Simulation summary

Formula; Symmetry; Theory; Result
cubic Pb4Te3S; Pm-3m, cubic; MACE-MPA-0 (machine-learned potential); "unit cell volume 269.8 Å³; number of formula units Z 1; volume per atom 33.72 Å³"
tetragonal intermetallic Zn9Li; P4/mmm, tetragonal; hybrid DFT (HSE06); "cell volume V 152.2 Å³; number of atoms in the cell 10"
rhombohedral potassium barium fluoride (KBaF3); R3c, rhombohedral; DFT (r2SCAN); unit cell volume (hexagonal axes, Z = 6) 654.3 Å³
MgZn3Se2TeS; Cm; hybrid DFT (HSE06); unit cell volume (16 atoms) 391.5 Å³
tetragonal hafnium zirconium sulfide (Hf3ZrS8); I-42m, tetragonal; DFT (PBEsol); "unit-cell volume 476.4 Å³; number of atoms in the cell 24"
ScRh3B2; P6/mmm; DFT (r2SCAN); "unit cell volume 75.32 Å³; number of atoms in the cell 6"
Si3C2Ge; I-4m2; PET-MAD-S 1.6 (machine-learned potential); unit cell volume (12 atoms) 162.4 Å³
rhombohedral iron indium fluoride (FeInF6); R-3, rhombohedral; r2SCAN+U; "conventional cell volume (hexagonal axes) 326.4 Å³; number of atoms in the cell 24; volume per atom 13.60 Å³"
orthorhombic intermetallic Ag3Cu3Pt; Cmcm, orthorhombic; optPBE-vdW; "cell volume 425.7 Å³; number of formula units Z 4"
rhombohedral intermetallic Th2Ir2Pt4Ga; R-3m, rhombohedral; DFT (r2SCAN); "unit cell volume (hexagonal axes) 1005 Å³; number of formula units Z 6"
trigonal magnesium cadmium selenide (MgCd2Se3); P-3m1, trigonal; PBEsol+D3; volume of the conventional unit cell (Z = 1) 128.4 Å³
orthorhombic potassium iron fluoride (KFeF4); Pnma, orthorhombic; r2SCAN+U; conventional cell volume (48 atoms) 723.8 Å³
monoclinic Hf2GeSiO8; C2, monoclinic; MACE-MPA-0 (machine-learned potential); "volume of the unit cell 526.8 Å³; number of atoms in the cell 24; volume per atom 21.95 Å³"
trigonal intermetallic Ru3Ir2Co7; P3m1, trigonal; DFT (r2SCAN); "unit cell volume (12 atoms) 148.0 Å³; volume per atom 12.33 Å³"
cubic intermetallic TiTaNi4; F-43m, cubic; MACE-MPA-0 (machine-learned potential); unit cell volume (Z = 4) 307.6 Å³
α-Fe; -; MACE-MPA-0 (machine-learned potential); volume of the conventional unit cell (2 atoms) 23.80 Å³
orthorhombic GeB4O7; Pmn2_1, orthorhombic; hybrid DFT (HSE06); cell volume (Z = 2) 198.2 Å³
tetragonal intermetallic ScAu4; I4/m, tetragonal; DFT (r2SCAN); "cell volume V (Z = 2) 177.1 Å³; volume per atom 17.71 Å³"
monoclinic BiCdO2Cl; P2_1/m, monoclinic; BEEF-vdW; "conventional cell volume 211.0 Å³; number of atoms in the cell 10"
FeSbO4; Cmmm; r2SCAN+rVV10; volume of the conventional unit cell (Z = 2) 132.1 Å³
fcc Mo; -; PBE+rVV10L; "volume of the conventional unit cell 63.49 Å³; number of atoms in the cell 4"
trigonal Y3Sb2Te; P-3m1, trigonal; hybrid DFT (HSE06); volume of the conventional unit cell (6 atoms) 176.7 Å³
rhombohedral intermetallic NbNi; R-3m, rhombohedral; DFT (r2SCAN); volume of the unit cell (hexagonal axes, Z = 39) 1094 Å³
L12 TaCo3; Pm-3m, cubic; DFT (r2SCAN); volume of the unit cell (4 atoms) 46.75 Å³